Computed values

BaSrMgAsP [Cmc2$_1$, orthorhombic] / r2SCAN+rVV10 shifted to the HSE06 gap / static refractive index n(0) 2.74 / clamped-ion dielectric permittivity ε(∞) 7.49 / real part of the complex refractive index at 589 nm 3.22 / optical birefringence (λ → ∞) 0.013 / Δn at 589 nm 0.011 / direct absorption onset at α = 1 μm⁻¹ 1.95 eV
MgIrGa4 [Pmma], 193Ir Mössbauer spectrum / r²SCAN / Ir isomer shift relative to Ir metal 0.23 mm/s
Ta–AlN(0001) interface / r2SCAN with HSE06 band edges (remark: this method failed its lab check) / n-type Schottky barrier height 2.66 eV / p-type Schottky barrier height 2.95 eV
ZnCoCl$_4$ [C222$_1$, orthorhombic] / r2SCAN+U+rVV10 / formation energy -1.15 eV/atom
NaSmSe$_2$ [R$\bar{3}$m, rhombohedral], antisite Na on the Sm sublattice / DD-RSH-CAM (remark: further charges may be stable; 4f levels left out) / ε(0/-2) − E$_v$ 0.84 eV / E$_c$ − ε(0/-2) 2.17 eV
tetragonal W$_5$Si$_3$(110) deposited on hexagonal CuI(11$\bar{2}$0) / r2SCAN+rVV10 with HSE06 band edges (remark: this method failed a lab check: a barrier's change between two metals on one substrate) / n-type Schottky barrier height 1.16 eV / p-type Schottky barrier height 1.43 eV
AuAsS [Pca2$_1$, orthorhombic], Cl at the S position, under the most favorable growth conditions for the defect / r2SCAN+rVV10 with HSE06 band edges / ΔH$_f$ (E$_F$ = E$_{VBM}$ + E$_g$/2) 1.39 eV
BaAu3Ge [P4/nmm] / r²SCAN / minimum gold–germanium bond distance d$_{min}$ 2.54 angstrom / minimum barium–gold bond distance d$_{min}$ 3.41 angstrom
Dy$_3$AlC [Pm$\bar{3}$m, cubic], CB electrons / r2SCAN with spin–orbit coupling (remark: The undoped crystal's own electrons and holes change the coefficient by 10 μV/K or more up to 10²⁰ per cm³ at 300 K, up to 10²⁰ at 600 K and up to 10²¹ at 900 K, and the second set's often at heavier doping and lower temperature too. Those values hang on the overlap, and on giving electrons and holes the same relaxation time. r2SCAN can close a real gap. In the DFT code and without spin-orbit coupling, HSE06 gives these bands no gap) / Seebeck coefficient (1e+18 cm⁻³ doping, 600 K) -21 uV/K / Seebeck coefficient (1e+19 cm⁻³ doping, 600 K) -23 uV/K / Seebeck coefficient (1e+20 cm⁻³ doping, 600 K) -43 uV/K / Seebeck coefficient (1e+21 cm⁻³ doping, 600 K) -74 uV/K
PbTa$_4$O$_{11}$ [R32, rhombohedral] / r²SCAN (remark: without LO-TO splitting) / maximum zone-center phonon frequency (no LO-TO splitting) 893 cm^-1
Ba$_2$RhPtZn$_6$ [Fm$\bar{3}$m, cubic] / r²SCAN / mean Bader basin volume V$_{Bader}$ of Ba 28.0 Å^3 / mean Bader basin volume V$_{Bader}$ of Rh 23.3 Å^3 / mean Bader basin volume V$_{Bader}$ of Pt 27.3 Å^3 / mean Bader basin volume V$_{Bader}$ of Zn 20.8 Å^3
Pt3Sn(111) on LiCl(110) (rock salt structure) / r2SCAN+rVV10 / interfacial distance 2.66 angstrom